First-principles data

At the r2SCAN+rVV10 level, LaPtCd2 (Cmcm) shows a volume of 22.9 Å³/atom.
According to r2SCAN+rVV10, the 121Sb Mössbauer spectrum of CaBi2Sb (P4/mmm) has an antimony isomer shift referenced to InSb of -2.61 mm/s, a Mössbauer quadrupole coupling of antimony of -12.01 mm/s, a main component Vzz of the EFG tensor at Sb of 27.4 ×10²¹ V/m² and a ηQ(Sb) of 0.00.
At the r2SCAN shifted to the HSE06 gap level, AgBiOTe (P4/nmm) shows a long-wavelength refractive index of 3.62, an ε∞ of 13.1, a refractive index at 589 nm of 4.31, a Δn(λ → ∞) of 0.149, a refractive-index anisotropy at 589 nm of 0.913 and a photon energy hν at the 1 per micron onset of direct absorption of 1.13 eV.
At the r²SCAN level, Mg8Au2In (Imm2) shows a bare plasma frequency ωpl of 5.59 eV, a root-mean-square Fermi velocity of 8.87 ×10⁵ m/s, a ρ·λ of 14.8 ×10⁻¹⁶ Ω m², an ωp,min of 5.31 eV, a largest intraband plasma frequency of 5.96 eV and a ρλ along the most favorable axis of 13.2 ×10⁻¹⁶ Ω m².
According to r2SCAN+D4, the (0001) facet of SbSeBr (P-3m1) has a γ_surf of 0.09 J m-2.
According to r²SCAN, ScZr2TiBi2 (I4mm) has an elastic constant C11 of 85.1 GPa, an elastic constant C12 of 60.8 GPa, an elastic constant C13 of 56.7 GPa, an elastic constant C33 of 150 GPa, an elastic constant C44 of 19.2 GPa and an elastic constant C66 of 54.9 GPa.
At the MACE-MPA-0 (machine-learned potential) level, Ta6PdSb (Pm-3) shows a volume of 17.7 Å³/atom.
According to r2SCAN with HSE06 band edges, substitutional Eu on the Bi site in Bi4V2O11 (P-1) (site 2i at 0.25 0.47 0.66) has an emission FWHM at room temperature for hole capture in charge state -1 of 0.45 eV.
At the r²SCAN level, SrCaAu2 (P4/mmm) shows a perceptual lightness L* of 67, a CIELAB a* of 21, a b* value of 7 and a C*ab of 22.
At the PBEsol level, NbIr5Al4 (P4/mmm) shows a softest optical mode frequency at q = 0 (negative if unstable) of 63.19 cm⁻¹, a phonon contribution to the basal-plane electrical resistivity at room temperature of 4.806 uOhm cm, a c-axis ρe-ph at room temperature of 5.112 uOhm cm, an electron-phonon coupling constant λ of 0.227 and an electronic mean free path at room temperature of 46.19 nm.
At the LDA level, substitutional Sn on the S site (site 2 of 3) in Cu2C3S3 (P-1) (1 in 12) (remark: doubtful: it includes the strain energy of another functional's geometry) shows an energy of substitution of 1.14 eV.
According to r²SCAN, Mn6Sn2CN (P4/mmm) has a shear modulus G of 61.2 GPa, a tensile modulus of 152 GPa, a Poisson's coefficient ν of 0.24, a density of 7.10 g/cm³, an inverse volume compressibility of 98.9 GPa and an elastic anisotropy (universal index) of 0.14.